Computed values

Task: estimate the DFT (r2SCAN) result for MgMo$_3$S$_4$ in P$\bar{1}$.
Answer: elastic stiffness constant C$_{45}$ 2.0 GPa, elastic stiffness constant C$_{46}$ 6.5 GPa and elastic stiffness constant C$_{56}$ -4.6 GPa

Task: estimate the DFT (r2SCAN) result for Ti3Mn8Al in P3m1.
Answer: elastic stiffness constant C$_{11}$ 183 GPa, elastic stiffness constant C$_{12}$ 10.8 GPa, elastic stiffness constant C$_{13}$ 19.0 GPa, elastic stiffness constant C$_{33}$ 215 GPa, elastic stiffness constant C$_{44}$ 74.7 GPa and elastic stiffness constant C$_{14}$ 1.4 GPa

Q: What does DFT (r2SCAN) give for Mg$_5$Al$_7$O$_{16}$ in P2/m?
A: The elastic stiffness constant C$_{46}$ is 1.9 GPa.

Task: estimate the DFT (r2SCAN) result for TiFeNi6 in P4/mmm.
Answer: elastic stiffness constant C$_{11}$ 373 GPa, elastic stiffness constant C$_{12}$ 95.5 GPa, elastic stiffness constant C$_{13}$ 168 GPa, elastic stiffness constant C$_{33}$ 302 GPa, elastic stiffness constant C$_{44}$ 140 GPa and elastic stiffness constant C$_{66}$ 67.9 GPa

Task: estimate the r2SCAN+U result for YTiSi$_2$O$_7$ in C2.
Answer: elastic stiffness constant C$_{46}$ 24.2 GPa

Q: What does DFT (r2SCAN) give for Sc$_2$Mn$_3$Al in C2?
A: The elastic stiffness constant C$_{46}$ is 12.0 GPa.

Q: What does DFT (r2SCAN) give for HfNiP in Pnma?
A: The elastic stiffness constant C$_{44}$ is 132 GPa, the elastic stiffness constant C$_{55}$ is 94.6 GPa and the elastic stiffness constant C$_{66}$ is 90.6 GPa.

Task: estimate the r2SCAN+rVV10 result for ordered Hg$_{0.25}$Cd$_{0.75}$S in Pmn2$_1$.
Answer: elastic stiffness constant C$_{44}$ 13.1 GPa, elastic stiffness constant C$_{55}$ 13.0 GPa and elastic stiffness constant C$_{66}$ 14.3 GPa

Q: What does DFT (r2SCAN) give for Ba$_2$Ag$_2$Al in C2/c?
A: The elastic stiffness constant C$_{46}$ is 2.8 GPa.

Q: What does r2SCAN+U and HSE06 give for Ca$_5$Co$_2$Sc$_2$O$_{12}$ in C2?
A: The elastic stiffness constant C$_{44}$ is 56.5 GPa, the elastic stiffness constant C$_{55}$ is 95.0 GPa, the elastic stiffness constant C$_{66}$ is 66.5 GPa, the elastic stiffness constant C$_{15}$ is 57.1 GPa, the elastic stiffness constant C$_{25}$ is -2.7 GPa and the elastic stiffness constant C$_{35}$ is 18.8 GPa.

Q: What does r2SCAN+rVV10 give for C$_4$H$_6$FKN$_2$O$_6$S in P$\bar{1}$?
A: The elastic stiffness constant C$_{11}$ is 43.4 GPa, the elastic stiffness constant C$_{12}$ is 13.6 GPa, the elastic stiffness constant C$_{13}$ is 12.4 GPa, the elastic stiffness constant C$_{22}$ is 42.9 GPa, the elastic stiffness constant C$_{23}$ is 14.6 GPa and the elastic stiffness constant C$_{33}$ is 42.1 GPa.

Task: estimate the DFT (r2SCAN) result for LaSi$_3$N$_5$ in P2$_1$2$_1$2$_1$.
Answer: elastic stiffness constant C$_{11}$ 352 GPa, elastic stiffness constant C$_{12}$ 117 GPa, elastic stiffness constant C$_{13}$ 117 GPa, elastic stiffness constant C$_{22}$ 349 GPa, elastic stiffness constant C$_{23}$ 119 GPa and elastic stiffness constant C$_{33}$ 228 GPa

Q: What does DFT (r2SCAN) give for MgIn2HfO6 in R3?
A: The elastic stiffness constant C$_{11}$ is 294 GPa, the elastic stiffness constant C$_{12}$ is 141 GPa, the elastic stiffness constant C$_{13}$ is 104 GPa, the elastic stiffness constant C$_{33}$ is 236 GPa, the elastic stiffness constant C$_{44}$ is 71.2 GPa and the elastic stiffness constant C$_{14}$ is 11.3 GPa.

Task: estimate the DFT (r2SCAN) result for La3Cu4As4O2 in I4/mmm.
Answer: elastic stiffness constant C$_{11}$ 170 GPa, elastic stiffness constant C$_{12}$ 45.1 GPa, elastic stiffness constant C$_{13}$ 66.9 GPa, elastic stiffness constant C$_{33}$ 108 GPa, elastic stiffness constant C$_{44}$ 41.5 GPa and elastic stiffness constant C$_{66}$ 46.2 GPa

Q: What does r2SCAN+U give for Na4CoO3 in Cc?
A: The elastic stiffness constant C$_{44}$ is 21.0 GPa, the elastic stiffness constant C$_{55}$ is 24.3 GPa, the elastic stiffness constant C$_{66}$ is 23.6 GPa, the elastic stiffness constant C$_{15}$ is 10.8 GPa, the elastic stiffness constant C$_{25}$ is 1.0 GPa and the elastic stiffness constant C$_{35}$ is -2.3 GPa.

Q: What does r2SCAN+rVV10 give for AgPSe$_3$F$_6$ in C2/m?
A: The elastic stiffness constant C$_{44}$ is 16.6 GPa, the elastic stiffness constant C$_{55}$ is 11.5 GPa, the elastic stiffness constant C$_{66}$ is 0.7 GPa, the elastic stiffness constant C$_{15}$ is -0.6 GPa, the elastic stiffness constant C$_{25}$ is 3.1 GPa and the elastic stiffness constant C$_{35}$ is -2.1 GPa.